| Compound | Space group | Theory | Mean Bader basin volume (Sr) [Å³] | Mean Bader basin volume (Pt) [Å³] | Mean Bader basin volume (Ag) [Å³] |
|---|---|---|---|---|---|
| monoclinic Sr$_{4}$Pt$_{2}$Ag | #8 | DFT (r2SCAN) | 24.3 | 41.1 | 43.1 |